Calculations on Ba2MgMoO6 (R-3m) with r²SCAN+rVV10 yield a density of 5.99 g/cm^3, a formation energy with respect to competing phases of 51 meV atom⁻¹ and a cohesive energy per atom of 5.85 eV/atom.

With PBE, we obtain for Eu2SnS4 (Ama2) a density of 4.96 g/cm^3, a formation energy with respect to competing phases of 81 meV atom⁻¹ and a cohesive energy per atom of 4.13 eV/atom. As measured, Eu2SnS4 (orthorhombic) has a density of 4.95 g/cm³ (from X-ray cell).

Calculations on MgRh6P4 (P-6m2) with PBE yield a density of 8.27 g/cm^3, a formation energy with respect to competing phases of 16 meV atom⁻¹, a cohesive energy per atom of 5.28 eV/atom and a DOS at E_F of 0.47 per eV per atom.

Calculations on Cu4TiS4 (I-42m) with r²SCAN+rVV10 yield a density of 4.68 g/cm^3, a formation energy with respect to competing phases of -39 meV atom⁻¹ and a cohesive energy per atom of 4.47 eV/atom.

Calculations on Ba2TaN3 (Cmc21) with r2SCAN yield a density of 6.52 g/cm^3, a formation energy with respect to competing phases of 35 meV atom⁻¹ and a cohesive energy per atom of 5.69 eV/atom.

Calculations on PbNi3O6 (C2/m) with r2SCAN yield a density of 6.49 g/cm^3, a formation energy with respect to competing phases of 22 meV atom⁻¹ and a cohesive energy per atom of 4.44 eV/atom.

Calculations on Li3Mn2NiP3 (P4/nmm) with r2SCAN yield a density of 3.47 g/cm^3, a formation energy with respect to competing phases of 27 meV atom⁻¹, a cohesive energy per atom of 3.61 eV/atom and a DOS at E_F of 0.17 per eV per atom.

Calculations on KPaF6 (Cmme) with r2SCAN yield a density of 4.75 g/cm^3, a formation energy with respect to competing phases of -35 meV atom⁻¹ and a cohesive energy per atom of 5.46 eV/atom.